Simulation summary

* triclinic Sc<sub>4</sub>Te<sub>4</sub>Se (space group P-1): MACE-MPA-0 (machine-learned potential) cell volume V (Z = 1) 238.7 Å³, volume per atom 26.53 Å³
* monoclinic Ge<sub>5</sub>Pb<sub>3</sub>C<sub>6</sub> (space group Cm): PET-MAD-S 1.6 (machine-learned potential) cell volume V (Z = 2) 481.1 Å³
* orthorhombic Cu<sub>4</sub>In<sub>3</sub>Bi (space group Pmm2): r2SCAN cell volume V (8 atoms) 153.3 Å³, volume per atom 19.16 Å³
* tetragonal GaB<sub>4</sub>P<sub>4</sub>Sb (space group I-4): MS-B86bl cell volume V (20 atoms) 287.2 Å³
* orthorhombic SnGe<sub>3</sub> (space group Cmcm): r²SCAN+SOC cell volume V 412.2 Å³, number of formula units Z 4
* orthorhombic MnFeCo<sub>2</sub>As<sub>2</sub> (space group Pmc2<sub>1</sub>): PBEsol cell volume V 145.1 Å³, number of formula units Z 2
* rhombohedral TiNb<sub>6</sub>N<sub>7</sub> (space group R-3m): PET-OMat-S (machine-learned potential) cell volume V (hexagonal axes) 455.3 Å³, number of formula units Z 3
* cubic In<sub>4</sub>P<sub>3</sub>Sb (space group P-43m): GFN1-xTB (tight binding) cell volume V 225.8 Å³, number of formula units Z 1
* tetragonal RbCoBr<sub>4</sub> (space group I4<sub>1</sub>/amd): r²SCAN+U+rVV10 cell volume V 918.2 Å³, number of atoms in the cell 24
* orthorhombic TaFeAs<sub>2</sub> (space group Pnma): r²SCAN+rVV10 cell volume V 249.8 Å³, number of atoms in the cell 16, volume per atom 15.61 Å³
* rhombohedral La<sub>3</sub>RhO<sub>6</sub> (space group R-3): HSE06 cell volume V (hexagonal axes, 60 atoms) 925.8 Å³
* tetragonal Zr<sub>4</sub>NbN<sub>4</sub> (space group I4/m): r2SCAN cell volume V 234.1 Å³, number of atoms in the cell 18, volume per atom 13.01 Å³
* tetragonal Li<sub>4</sub>OBr<sub>2</sub> (space group I4/mmm): r²SCAN+D4 cell volume V (14 atoms) 207.5 Å³, volume per atom 14.82 Å³
* hexagonal NbCoSi (space group P-62m): r2SCAN cell volume V 120.2 Å³, number of atoms in the cell 9
* cubic ScRu<sub>2</sub>Sb (space group Fm-3m): r²SCAN+rVV10 cell volume V (16 atoms) 253.1 Å³, volume per atom 15.82 Å³
* cubic CsKSiF<sub>6</sub> (space group F-43m): PBEsol cell volume V (Z = 4) 624.5 Å³, volume per atom 17.35 Å³